First-principles data

We ran r²SCAN+rVV10 shifted to the HSE06 gap on rhombohedral cesium sodium bismuth chloride (Cs₂NaBiCl₆) in R3̄ and found that its lowest photon energy with direct absorption coefficient α_dir ≥ 1 μm⁻¹ is 4.87 eV, its computed onset energy in excess of the band gap Eg is 0.17 eV, its lowest photon energy with direct absorption coefficient α_dir ≥ 10 μm⁻¹ is 4.98 eV, its absorption coefficient at 589 nm from direct transitions is 0.00 per μm and its ideal solar conversion efficiency of a 0.5 micron thick PV cell without phonon-assisted absorption is 0.0 %.
When trigonal Na₂RaCoV₂O₈ in P3̄ is calculated with r²SCAN+U shifted to the HSE06 gap, the lowest photon energy with direct absorption coefficient α_dir ≥ 1 μm⁻¹ is 4.05 eV, the computed onset energy in excess of the band gap Eg is 0.33 eV, the lowest photon energy with direct absorption coefficient α_dir ≥ 10 μm⁻¹ is 4.38 eV, the absorption coefficient at 589 nm from direct transitions is 0.00 per μm and the ideal solar conversion efficiency of a 0.5 micron thick PV cell without phonon-assisted absorption is 0.0 %.
We ran r²SCAN shifted to the HSE06 gap on orthorhombic rubidium cadmium indium fluoride (RbCdInF₆) in Imma and found that its lowest photon energy with direct absorption coefficient α_dir ≥ 1 μm⁻¹ is 6.64 eV, its computed onset energy in excess of the band gap Eg is 1.27 eV, its lowest photon energy with direct absorption coefficient α_dir ≥ 10 μm⁻¹ is 7.23 eV, its absorption coefficient at 589 nm from direct transitions is 0.00 per μm and its ideal solar conversion efficiency of a 0.5 micron thick PV cell without phonon-assisted absorption is 0.0 %.
When tetragonal calcium magnesium tungsten oxide (Ca₂MgWO₆) in I4/m is calculated with r²SCAN shifted to the HSE06 gap, the lowest photon energy with direct absorption coefficient α_dir ≥ 1 μm⁻¹ is 4.88 eV, the computed onset energy in excess of the band gap Eg is 0.17 eV, the lowest photon energy with direct absorption coefficient α_dir ≥ 10 μm⁻¹ is 5.05 eV, the absorption coefficient at 589 nm from direct transitions is 0.00 per μm and the ideal solar conversion efficiency of a 0.5 micron thick PV cell without phonon-assisted absorption is 0.0 %.